Within HSE06 + spin-orbit coupling, electrons in Sr4Ti3O10 (space group I4/mmm) is found to have a max. power factor/τ (T = 300 K) of 8.1 ×10¹⁰ W/(m K² s), a max. power factor/τ (T = 600 K) of 18 ×10¹⁰ W/(m K² s) and a max. power factor/τ (T = 900 K) of 30 ×10¹⁰ W/(m K² s).
MgIn2S4 (space group Imma, orthorhombic) was studied in r²SCANh, where its computed minimum direct band gap equals 2.13 eV.
Within r²SCAN+rVV10, BaAg2SbSe4 (space group I222, orthorhombic) is found to have a V_zz(Ag) of -13.2 ×10²¹ V/m², a silver electric field gradient (EFG) asymmetry parameter of 0.43, a V_zz(Ba) of -2.17 ×10²¹ V/m², a barium electric field gradient (EFG) asymmetry parameter of 0.74, an abs(C_Q) for Ba of 12.4 MHz and a highest-frequency Ba NQR line of 6.74 MHz.
Within r²SCAN + spin-orbit coupling, hole transport in Ba2InAsS5 (space group Cmc21, orthorhombic) is found to have a Seebeck coefficient S at T = 600 K and doping concentration 1e+18 cm⁻³ of 662 μV K⁻¹, a Seebeck coefficient S at T = 600 K and doping concentration 1e+19 cm⁻³ of 464 μV K⁻¹, a Seebeck coefficient S at T = 600 K and doping concentration 1e+20 cm⁻³ of 266 μV K⁻¹ and a Seebeck coefficient S at T = 600 K and doping concentration 1e+21 cm⁻³ of 78 μV K⁻¹.
AgBiS2 (space group R-3m, rhombohedral) was studied in r2SCAN, where its minimum silver–sulfur bond distance d_min equals 2.79 Å and its minimum bismuth–sulfur bond distance d_min equals 2.84 Å.
Within r2SCAN, Pd12P5 (space group I4/m, tetragonal) is found to have a spectral reflectance R(λ) at 450 nm of 48 %, a spectral reflectance R(λ) at 550 nm of 50 %, a spectral reflectance R(λ) at 633 nm of 53 % and a spectral reflectance R(λ) at 650 nm of 53 %.
Within r²SCAN+rVV10 with HSE06 band edges, a H interstitial defect (H_i) in As2Se2S (space group C2/m, monoclinic) (in the growth that favours it most) is found to have a formation energy at the VBM for charge state +1 of 0.54 eV, a formation energy at the VBM for charge state 0 of 1.63 eV and a formation energy at the VBM for charge state -1 of 2.21 eV.
Y6Mg2C (space group C2/m) was studied in r2SCAN, where its real relative permittivity (n² − k²) at 633 nm equals -0.67 and its imaginary part of the dielectric constant at a wavelength of 633 nm equals 13.